DFT results

Compound & Space group & Functional & Result \\
\hline
ordered W0.25Mo0.75 & Fm-3m, cubic & DFT (r2SCAN) & unit cell volume 251.2 Å³; number of atoms in the cell 16 \\
GaPdY2 & Fm-3m, cubic & MACE-MPA-0 (machine-learned potential) & unit cell volume 361.8 Å³; number of atoms in the cell 16 \\
PdMnSr4O6 & C2/m, monoclinic & DFT (PBEsol) & volume of the unit cell 347.9 Å³; number of formula units Z 2 \\
Ba2TiSnO6 & Fm-3m & PET-OMAD-S (machine-learned potential) & unit cell volume 531.5 Å³; number of atoms in the cell 40 \\